First-principles data

formula	space group	case	functional	result
ordered Ta₀.₅Nb₀.₅CoSi₀.₅Ge₀.₅	I4̄	-	HSE	mean atomic volume 15 Å3/atom
AlPAs (As fraction 0.892)	F4̄3m	configurationally random alloy	HSE	computed Eg^SOC 2.00 eV; smallest vertical energy gap at the Brillouin-zone points calculated 3.00 eV; computed Eg bowing factor 0.21 eV